DFT results

* Zr-Pd-Al compound Zr$_{2}$Pd$_{4}$Al$_{3}$ (C2/m): r2SCAN meta-GGA EFG V$_{zz}$ (Zr) 5.14 ×10²¹ V/m², asymmetry parameter of the electric field gradient at Zr 0.48, Zr NQCC (absolute value) 21.9 MHz, highest Zr NQR frequency 6.30 MHz
* Li$_{4}$RhO$_{4}$ (lithium rhodium oxide) (P$\bar{1}$): r2SCAN meta-GGA EFG V$_{zz}$ (Rh) -13.8 ×10²¹ V/m², asymmetry parameter of the electric field gradient at Rh 0.13
* NH$_{4}$CN$_{7}$ (P2$_{1}$): r²SCAN+rVV10 EFG V$_{zz}$ (C) -1.12 ×10²¹ V/m², asymmetry parameter of the electric field gradient at C 0.68
* LaAs$_{2}$ (lanthanum diarsenide) (I4$_{1}$/amd): r2SCAN meta-GGA EFG V$_{zz}$ (La) -1.09 ×10²¹ V/m², asymmetry parameter of the electric field gradient at La 0.28, La NQCC (absolute value) 5.42 MHz, highest La NQR frequency 1.15 MHz
* Ba-La-Rh compound BaLa$_{2}$Rh$_{9}$ (R$\bar{3}$m): r2SCAN meta-GGA EFG V$_{zz}$ (Ba) 8.43 ×10²¹ V/m², asymmetry parameter of the electric field gradient at Ba 0.00, Ba NQCC (absolute value) 48.1 MHz, highest Ba NQR frequency 24.1 MHz, EFG V$_{zz}$ (La) 3.35 ×10²¹ V/m², asymmetry parameter of the electric field gradient at La 0.00
* Ca-Ni-Ir-Sn compound Ca$_{2}$Ni$_{3}$IrSn$_{4}$ (P$\bar{4}$m2): r2SCAN meta-GGA EFG V$_{zz}$ (Ca) -0.43 ×10²¹ V/m², asymmetry parameter of the electric field gradient at Ca 0.84, Ca NQCC (absolute value) 0.427 MHz, highest Ca NQR frequency 0.085 MHz
* La-Ni-Al compound La$_{4}$NiAl$_{12}$ (Im$\bar{3}$m): r2SCAN meta-GGA EFG V$_{zz}$ (La) 5.44 ×10²¹ V/m², asymmetry parameter of the electric field gradient at La 0.00, La NQCC (absolute value) 27.1 MHz, highest La NQR frequency 5.80 MHz, EFG V$_{zz}$ (Ni) 0.00 ×10²¹ V/m²
* TaWS$_{4}$ (tantalum tungsten sulfide) (Cmm2): r²SCAN+rVV10 EFG V$_{zz}$ (Ta) -14.5 ×10²¹ V/m², asymmetry parameter of the electric field gradient at Ta 0.14, Ta NQCC (absolute value) 1111 MHz, highest Ta NQR frequency 238 MHz, EFG V$_{zz}$ (W) -15.9 ×10²¹ V/m², asymmetry parameter of the electric field gradient at W 0.14
* Ge2V2O7 (C2/c): r²SCAN+U EFG V$_{zz}$ (Ge) -3.93 ×10²¹ V/m², asymmetry parameter of the electric field gradient at Ge 0.21, Ge NQCC (absolute value) 18.6 MHz, highest Ge NQR frequency 3.09 MHz, EFG V$_{zz}$ (V) 9.33 ×10²¹ V/m², asymmetry parameter of the electric field gradient at V 0.84
* Ca$_{6}$Pb$_{2}$NCl (Fm$\bar{3}$m): r²SCAN+rVV10 EFG V$_{zz}$ (Ca) -3.81 ×10²¹ V/m², asymmetry parameter of the electric field gradient at Ca 0.00, Ca NQCC (absolute value) 3.76 MHz, highest Ca NQR frequency 0.805 MHz, EFG V$_{zz}$ (Pb) 0.00 ×10²¹ V/m², EFG V$_{zz}$ (N) 0.00 ×10²¹ V/m²
* Ti-Rh-Pt compound TiRh$_{2}$Pt (P4/mmm): r2SCAN meta-GGA EFG V$_{zz}$ (Ti) 0.05 ×10²¹ V/m², asymmetry parameter of the electric field gradient at Ti 0.00, Ti NQCC (absolute value) 0.285 MHz, highest Ti NQR frequency 0.061 MHz, EFG V$_{zz}$ (Rh) -3.27 ×10²¹ V/m²
* Sr$_{2}$YReO$_{6}$ double perovskite: r2SCAN meta-GGA EFG V$_{zz}$ (Sr) -3.86 ×10²¹ V/m², asymmetry parameter of the electric field gradient at Sr 0.66, Sr NQCC (absolute value) 28.5 MHz, highest Sr NQR frequency 4.58 MHz, EFG V$_{zz}$ (Y) -4.38 ×10²¹ V/m², asymmetry parameter of the electric field gradient at Y 0.32
* Nb3Mo2Rh (P4/mmm): r2SCAN meta-GGA EFG V$_{zz}$ (Mo) 3.40 ×10²¹ V/m², asymmetry parameter of the electric field gradient at Mo 0.00, Mo NQCC (absolute value) 1.81 MHz, highest Mo NQR frequency 0.542 MHz, EFG V$_{zz}$ (Rh) -8.36 ×10²¹ V/m², asymmetry parameter of the electric field gradient at Rh 0.00
* Tl9BiTe6 (I4/m): r²SCAN+rVV10 EFG V$_{zz}$ (Bi) -9.33 ×10²¹ V/m², asymmetry parameter of the electric field gradient at Bi 0.00, Bi NQCC (absolute value) 95.2 MHz, highest Bi NQR frequency 15.9 MHz
* Li$_{2}$PuI$_{6}$ (lithium plutonium iodide) (P$\bar{3}$1m): r²SCAN+rVV10 EFG V$_{zz}$ (Li) 0.00 ×10²¹ V/m², EFG V$_{zz}$ (I) 13.4 ×10²¹ V/m², asymmetry parameter of the electric field gradient at I 0.03, I NQCC (absolute value) 224 MHz, highest I NQR frequency 67.1 MHz
* CaZnGa4 (Cmcm): r2SCAN meta-GGA EFG V$_{zz}$ (Ca) -0.48 ×10²¹ V/m², asymmetry parameter of the electric field gradient at Ca 0.17, Ca NQCC (absolute value) 0.475 MHz, highest Ca NQR frequency 0.102 MHz, EFG V$_{zz}$ (Zn) -0.58 ×10²¹ V/m², asymmetry parameter of the electric field gradient at Zn 0.55
* La$_{3}$BiO$_{4}$Se$_{3}$ (Amm2): r2SCAN meta-GGA EFG V$_{zz}$ (Bi) -9.51 ×10²¹ V/m², asymmetry parameter of the electric field gradient at Bi 0.72, Bi NQCC (absolute value) 97.1 MHz, highest Bi NQR frequency 15.5 MHz
* Cs$_{2}$ZnSe$_{2}$ (cesium zinc selenide) (Ibam): r²SCAN+rVV10 EFG V$_{zz}$ (Cs) -4.82 ×10²¹ V/m², asymmetry parameter of the electric field gradient at Cs 0.61, Cs NQCC (absolute value) 0.400 MHz, highest Cs NQR frequency 0.082 MHz, EFG V$_{zz}$ (Zn) -1.41 ×10²¹ V/m², asymmetry parameter of the electric field gradient at Zn 0.56
* K3Tl3ZnF8 (R-3m): r2SCAN meta-GGA EFG V$_{zz}$ (K) 3.08 ×10²¹ V/m², asymmetry parameter of the electric field gradient at K 0.47, K NQCC (absolute value) 4.49 MHz, highest K NQR frequency 2.32 MHz, EFG V$_{zz}$ (Tl) 11.0 ×10²¹ V/m², asymmetry parameter of the electric field gradient at Tl 0.63
* Tl3Sr2CeSe6 (C2/m): r²SCAN+rVV10 EFG V$_{zz}$ (Sr) 2.32 ×10²¹ V/m², asymmetry parameter of the electric field gradient at Sr 0.19, Sr NQCC (absolute value) 17.1 MHz, highest Sr NQR frequency 2.85 MHz
* SrCoPdGe$_{2}$ (strontium cobalt palladium germanide) (I$\bar{4}$m2): r2SCAN meta-GGA EFG V$_{zz}$ (Sr) -2.39 ×10²¹ V/m², asymmetry parameter of the electric field gradient at Sr 0.07, Sr NQCC (absolute value) 17.6 MHz, highest Sr NQR frequency 2.94 MHz, EFG V$_{zz}$ (Co) -0.98 ×10²¹ V/m², asymmetry parameter of the electric field gradient at Co 0.18
* Cs$_{2}$CaMgAs$_{2}$ (cesium calcium magnesium arsenide) (P$\bar{4}$m2): r²SCAN+rVV10 EFG V$_{zz}$ (Cs) 1.52 ×10²¹ V/m², asymmetry parameter of the electric field gradient at Cs 0.35, Cs NQCC (absolute value) 0.126 MHz, highest Cs NQR frequency 0.027 MHz, EFG V$_{zz}$ (Ca) 1.63 ×10²¹ V/m², asymmetry parameter of the electric field gradient at Ca 0.00
* Cs3Sn2(SO4)2Cl3 (C2/m): r2SCAN meta-GGA EFG V$_{zz}$ (Sn) -18.5 ×10²¹ V/m², asymmetry parameter of the electric field gradient at Sn 0.17, EFG V$_{zz}$ (S) -3.01 ×10²¹ V/m², asymmetry parameter of the electric field gradient at S 0.69, S NQCC (absolute value) 5.06 MHz, highest S NQR frequency 2.72 MHz
* Zr-Pd-Pt compound Zr$_{4}$PdPt (Cmmm): r2SCAN meta-GGA EFG V$_{zz}$ (Pd) -8.52 ×10²¹ V/m², asymmetry parameter of the electric field gradient at Pd 0.02, Pd NQCC (absolute value) 136 MHz, highest Pd NQR frequency 40.8 MHz
* Ca-Rh-Bi compound CaRh$_{6}$Bi$_{4}$ (P$\bar{6}$m2): r2SCAN meta-GGA EFG V$_{zz}$ (Ca) -0.67 ×10²¹ V/m², asymmetry parameter of the electric field gradient at Ca 0.00, Ca NQCC (absolute value) 0.656 MHz, highest Ca NQR frequency 0.141 MHz
* Hf-Ta-Ga compound HfTaGa (Fmmm): r2SCAN meta-GGA EFG V$_{zz}$ (Hf) 12.8 ×10²¹ V/m², asymmetry parameter of the electric field gradient at Hf 0.99, Hf NQCC (absolute value) 1042 MHz, highest Hf NQR frequency 200 MHz, EFG V$_{zz}$ (Ta) -4.65 ×10²¹ V/m², asymmetry parameter of the electric field gradient at Ta 0.43
* BiSCl (bismuth thiochloride) (Pnma): r²SCAN+rVV10 EFG V$_{zz}$ (Bi) -21.0 ×10²¹ V/m², asymmetry parameter of the electric field gradient at Bi 0.97, Bi NQCC (absolute value) 214 MHz, highest Bi NQR frequency 32.9 MHz, EFG V$_{zz}$ (S) -3.35 ×10²¹ V/m², asymmetry parameter of the electric field gradient at S 0.33
* Au-In-Bi compound Au$_{7}$In$_{2}$Bi (Cmmm): r2SCAN meta-GGA EFG V$_{zz}$ (In) -14.4 ×10²¹ V/m², asymmetry parameter of the electric field gradient at In 0.40, In NQCC (absolute value) 269 MHz, highest In NQR frequency 44.2 MHz, EFG V$_{zz}$ (Bi) 13.0 ×10²¹ V/m²
* Sr$_{2}$IrO$_{4}$ (distrontium iridium tetroxide) (I4/mmm): r2SCAN meta-GGA EFG V$_{zz}$ (Sr) -3.44 ×10²¹ V/m², asymmetry parameter of the electric field gradient at Sr 0.00, Sr NQCC (absolute value) 25.4 MHz, highest Sr NQR frequency 4.23 MHz
* KAg$_{2}$NpCl$_{8}$ (potassium silver neptunium chloride) (P$\bar{1}$): r²SCAN+U EFG V$_{zz}$ (K) 1.20 ×10²¹ V/m², asymmetry parameter of the electric field gradient at K 0.03, K NQCC (absolute value) 1.76 MHz, highest K NQR frequency 0.879 MHz, EFG V$_{zz}$ (Ag) 2.37 ×10²¹ V/m², asymmetry parameter of the electric field gradient at Ag 0.58
* Ca$_{3}$Pd$_{2}$Sb$_{3}$ (calcium palladium antimonide) (Cmcm): r2SCAN meta-GGA EFG V$_{zz}$ (Pd) 4.12 ×10²¹ V/m², asymmetry parameter of the electric field gradient at Pd 0.82, Pd NQCC (absolute value) 65.7 MHz, highest Pd NQR frequency 17.9 MHz
* rhombohedral antimony(III) iodide (R$\bar{3}$): r²SCAN+rVV10 EFG V$_{zz}$ (Sb) 0.36 ×10²¹ V/m², asymmetry parameter of the electric field gradient at Sb 0.00, Sb NQCC (absolute value) 4.68 MHz, highest Sb NQR frequency 1.40 MHz, EFG V$_{zz}$ (I) -43.5 ×10²¹ V/m², asymmetry parameter of the electric field gradient at I 0.23